Computed values

| Formula | Space group | Method | Ku [MJ/m³] | Orbital moment of the most magnetic element [μ_B] | ν_VRH | Polycrystalline longitudinal elastic wave velocity vl [km/s] | Transverse sound velocity vt of the polycrystalline aggregate [km/s] | Debye temperature ΘD from the average sound velocity [K] |
|---|---|---|---|---|---|---|---|---|
| CrFe2Si3 | #65 | DFT-PBEsol | -0.447 | 0.028 | 0.250 | 7.728 | 4.462 | 623.7 |